Computed values

1. Cu2SiTe3 in Cc: HSE06 calculated minimum direct band gap 1.00 eV, calculated band gap with SOC 0.67 eV, calculated direct band gap with SOC 0.80 eV
2. Fe2Ti4N3 in P4/mmm, double counting: fixed, bands: r2scan, kelvin: 600: r²SCAN+DMFT at 600 K with a fixed double counting magnetic-ion PDOS normalized to the total DOS at the poorer DMFT gap edge (0 when the gap is absent or determined by a wide band) 0.00 %
3. Cu<sub>9</sub>Sc<sub>5</sub>Se<sub>12</sub> in Cm, No. 8, temperature: 300, bands: hse06, carriers: electrons, doping: 19: strained cells' stresses (r²SCAN+rVV10) longitudinal elastic modulus (AMSET input) 120 GPa
4. GeVF5 in C2/c: r²SCAN+U (remark: without LO-TO splitting) highest Γ-point phonon frequency 591 cm-1
5. WRu<sub>2</sub>Co in P4/mmm, No. 123: r2SCAN electronic density of states near the Fermi level (within about 0.2 eV) 0.816 states/eV per atom, average v<sub>F</sub> 4.107 10⁵ m/s, isotropically averaged Drude plasma energy 5.851 eV, ab-plane unscreened plasma frequency 6.073 eV, bare c-axis plasma frequency ω<sub>p</sub>,c 5.380 eV, product of resistivity and electron mean free path, averaged over directions 7.485 10⁻¹⁶ Ω m²
6. B20 PtAl in P2<sub>1</sub>3, No. 198, +1.2% [111] uniaxial strain: HSE06 (remark: without LO-TO splitting) highest Γ-point phonon frequency 346 cm-1
7. Ni<sub>2</sub>N in P4/mmm, No. 123: PBEsol+DMFT at 600 K with a fixed double counting magnetic-ion PDOS normalized to the total DOS at the poorer DMFT gap edge (0 when the gap is absent or determined by a wide band) 0.00 %
8. K0.5Na0.5TaO3/CaHf0.75Ti0.25O3 on CaHf0.75Ti0.25O3(001): a dielectric-dependent hybrid+SOC (remark: this method failed a lab check: barrier for electrons) conduction band discontinuity ΔE<sub>c</sub> (positive if higher in the second layer) 1.010 eV